wurtzite AlAs (P63mc), Ti on Al's site | r2SCAN with HSE06 band edges | zero-phonon energy for electron capture at a centre of charge +1: 1.49 eV | E_rel (e⁻ capture at q = +1): 0.14 eV | avg. phonon energy (e⁻ capture at q = +1): 38 meV | HR factor S, lower limit (e⁻ capture, charge state +1): 3.7 | classical barrier for electron capture by multiphonon emission at a center of charge +1: 3.19 eV | PL peak position for radiative electron capture by the +1 charge state: 1.35 eV